Simulation summary

Formula  Symmetry  Method  Remark  Result
K9Fe2Sn2  Cmcm  DFT-PBE  -  unit-cell volume (Z = 4) 2310 Å³; volume per atom 44.42 Å³
thallium selenate  Pnma  BEEF-vdW  it relaxed far from the starting structure  cell volume (Z = 4) 605.4 Å³; volume per atom 21.62 Å³
Au2In  P63/mmc  rev-vdW-DF2  -  unit cell volume (Z = 2) 115.4 Å³
Sc3MgCu4  R-3m  DFT (r2SCAN)  -  unit cell volume (hexagonal axes) 396.5 Å³; number of formula units Z 3
Zr3VN4  Pm-3m  DFT-PBEsol  not the ground state  unit-cell volume 89.69 Å³; number of atoms in the cell 8
antifluorite K2Se  Fm-3m  DFT-PBE  -  cell volume (Z = 4) 465.9 Å³
Ba2CaGa  Cmmm  DFT (r2SCAN)  -  cell volume 715.4 Å³; number of formula units Z 4; volume per atom 44.71 Å³
La2LuAlO6  I4/m  DFT (r2SCAN)  -  cell volume V 253.5 Å³; number of atoms in the cell 20; volume per atom 12.68 Å³
aluminum nitride  F-43m  DFT-PBE  -  unit cell volume (8 atoms) 85.52 Å³
Cu2MgSiSe2S2  C2  r2SCAN+rVV10  -  cell volume V (16 atoms) 318.7 Å³
Fe6GaGe  Amm2  DFT-PBEsol  -  unit-cell volume (16 atoms) 186.7 Å³; volume per atom 11.67 Å³
HoTa4C5  I4/m  DFT-PBE  -  volume of the unit cell (20 atoms) 237.0 Å³; volume per atom 11.85 Å³
ThGe  Fm-3m  r2SCAN+rVV10  -  unit cell volume 223.8 Å³; number of formula units Z 4
Eu3S4  I-43d  DFT (r2SCAN)  -  conventional cell volume (28 atoms) 632.0 Å³
In2GaS  Cmcm  hybrid DFT (HSE06)  -  unit cell volume (16 atoms) 362.0 Å³; volume per atom 22.62 Å³
Cs2PtCl4IBr  I4mm  MACE-MPA-0 (machine-learned potential)  -  unit-cell volume (18 atoms) 668.0 Å³